Calculated properties

Li2SeO3 [P-1] by r²SCAN+rVV10 -> convex hull distance ΔE$_{hull}$ 0.0 meV per atom, cohesive energy per atom 4.14 eV atom⁻¹, theoretical density 3.25 g/cc
LiTl3Br4 [Pmn21] by r²SCAN+rVV10 -> convex hull distance ΔE$_{hull}$ 95 meV per atom, cohesive energy per atom 2.88 eV atom⁻¹, theoretical density 5.51 g/cc, formation energy E$_f$ calculated with spin–orbit coupling (SOC) -0.994 eV atom⁻¹
K$_2$BaBe$_2$H$_8$ [R$\bar{3}$m] by r2SCAN -> convex hull distance ΔE$_{hull}$ 13 meV per atom, cohesive energy per atom 2.74 eV atom⁻¹, theoretical density 2.32 g/cc
CrO(PO$_4$) [Cc] by r²SCAN+U -> convex hull distance ΔE$_{hull}$ 32 meV per atom, theoretical density 3.35 g/cc